Calculated properties

- monoclinic LaLuW$_2$O$_8$ [C2]: PET-OMAD-S (machine-learned potential) unit cell volume (24 atoms) 311.0 Å³, volume per atom 12.96 Å³